Simulation summary

Within r2SCAN+U, AlMo(BO3)2 [R-3] is found to have a calculated density of 4.44 g/cm3 and an E_compound − E_competing phases of -6 meV/atom.
Within r2SCAN, Pt5SiSb [P4/mmm, tetragonal] is found to have a calculated density of 16.55 g/cm3, a cohesive energy of 5.53 eV/atom and a density of states at the Fermi level of 0.43 per eV per atom.
SrCuBr4 [I4/mcm, tetragonal] was studied in r2SCAN, where its calculated density equals 4.379 g/cm3, its mean NN distance equals 2.562 Å, its unit-cell parameter a equals 7.303 Å, its c equals 13.39 Å and its average distance from the Br site to its first coordination shell equals 2.440 Å.
Within r2SCAN, Nb15V [Cmmm] is found to have a calculated density of 8.470 g/cm3, a mean NN distance of 2.816 Å, a unit-cell parameter a of 6.582 Å, a b lattice parameter of 9.263 Å, a c of 9.291 Å and a mean bond length between the V site and its 8 nearest neighbours of 2.816 Å.
Ga2Si2O7 [P21/c, monoclinic] was studied in r2SCAN+rVV10, where its calculated density equals 4.29 g/cm3, its E_compound − E_competing phases equals 28 meV/atom and its cohesive energy equals 5.85 eV/atom.
Sr2BeN2 [I4/mmm] was studied in r2SCAN, where its calculated density equals 4.09 g/cm3, its E_compound − E_competing phases equals -32 meV/atom and its cohesive energy equals 4.38 eV/atom.
Within r2SCAN+rVV10, Ge–Te–Se glass (12 at.% Ge, 51 at.% Te and 37 at.% Se) (remark: a learned potential made the glass) is found to have a mass density (ρ) of 5.083 g/cm3, a tensile modulus of 17.764 GPa, an average CN of 2.353, an avg. bond length of 2.593 Å and a ΔE_f of 0.005 eV/atom.
Within r2SCAN, Cs2TaOBr3Cl2 [Fmm2, orthorhombic] is found to have a calculated density of 4.285 g/cm3, a mean NN distance of 2.624 Å, a unit-cell parameter a of 10.30 Å, a b lattice parameter of 10.46 Å, a c of 11.13 Å and a mean Cl NN distance of 2.405 Å.
TiZrLaOx glass (Ti:Zr:La = 69:25:6) was studied in r2SCAN+rVV10 (remark: a learned potential made the glass), where its mass density (ρ) equals 4.498 g/cm3, its tensile modulus equals 115.858 GPa, its mean cation coordination number equals 5.950, its avg. bond length equals 2.036 Å and its ΔE_f equals -3.430 eV/atom.
Within r2SCAN, Sr3O2(SO4) [P-1] is found to have a calculated density of 3.94 g/cm3, an E_compound − E_competing phases of 84 meV/atom and a cohesive energy of 5.10 eV/atom.
Ca2Ga3 [Fdd2, orthorhombic] was studied in r2SCAN, where its calculated density equals 4.22 g/cm3, its E_compound − E_competing phases equals 55 meV/atom, its cohesive energy equals 3.06 eV/atom and its density of states at the Fermi level equals 0.36 per eV per atom.
Within revTPSS, TaW2Os [P4/nmm, tetragonal] is found to have a calculated density of 19.45 g/cm3 and a density of states at the Fermi level of 0.49 per eV per atom.
NiSnF4 [C2, monoclinic] was studied in r2SCAN+U+rVV10, where its calculated density equals 5.10 g/cm3.
BaCaMg [I4mm, tetragonal] was studied in r2SCAN, where its calculated density equals 2.63 g/cm3.
Within r2SCAN, Mn3O4 [I41/amd] is found to have a calculated density of 4.88 g/cm3, an E_compound − E_competing phases of -55 meV/atom and a cohesive energy of 5.09 eV/atom. In the lab, Mn3O4 (I41/amd) shows a density of 4856 kg/m³ (tetragonal, 293 K) and a cohesive energy of 3226.6 kJ/mol (298.15 K, atomisation enthalpy at 298 K).
Within r2SCAN, AgV2AsO8 [P-3m1, trigonal] is found to have a calculated density of 4.24 g/cm3.